formula, space group, system, functional, result
HfTiSbAs, P63mc, -, r2SCAN, "electrons per atom (filled shells, Sb 5p) 3.7; band centre from the Fermi level (filled shells, Sb 5p) -3.17 eV; electrons per atom (filled shells, As 4s) 1.5; band centre from the Fermi level (filled shells, As 4s) -12.15 eV; electrons per atom (filled shells, As 4p) 3.8; band centre from the Fermi level (filled shells, As 4p) -4.18 eV"
eulytite (Bi4Si3O12), -, "V_Bi× defect, in the bismuth-rich limit", r2SCAN, formation energy 8.33 eV
Ti3RuPd4, P4/mmm, -, r2SCAN, "electrons per atom (filled shells, Ti 3d) 2.7; band centre from the Fermi level (filled shells, Ti 3d) -2.50 eV; electrons per atom (filled shells, Ru 4d) 7.4; band centre from the Fermi level (filled shells, Ru 4d) -2.82 eV; electrons per atom (filled shells, Pd 4d) 9.2; band centre from the Fermi level (filled shells, Pd 4d) -3.48 eV"
Pd13B2, P-1, -, r2SCAN, mean ε2 of the transitions between bands from 800 to 2500 nm 41.5; mean absorption of a small sphere in water from 700 to 1350 nm 4.5 μm² per μm³; mean absorption of a small sphere in water from 400 to 700 nm 19.3 μm² per μm³
Cr1 P1 S2 Se2, "C2/m, monoclinic", at T = 300 K, r²SCAN+rVV10, median speed (heat carriers along the best direction) 2.6 km/s; median lifetime (heat carriers along the best direction) 33 ps
Ag2 F6 Hg1, "P-1, triclinic", -, r²SCAN+rVV10, nearest neighbours (Ag–F) 2.07 Å; nearest neighbours (Hg–F) 2.12 Å
Ga4 Ge1 Pt3 Sr2, "P-4m2, tetragonal", -, r2SCAN, mean Bader basin volume (Sr) 18.1 Å³; mean Bader basin volume (Pt) 26.9 Å³; mean Bader basin volume (Ga) 15.7 Å³; mean Bader basin volume (Ge) 21.4 Å³
Hf2 La2 O7, "Cmc2_1, orthorhombic", negative charge carriers (e⁻), HSE06 + SOC, Seebeck coefficient at 600 K (doping 1e+18 per cm³) -624 μV/K; Seebeck coefficient at 600 K (doping 1e+19 per cm³) -426 μV/K; Seebeck coefficient at 600 K (doping 1e+20 per cm³) -229 μV/K; Seebeck coefficient at 600 K (doping 1e+21 per cm³) -54 μV/K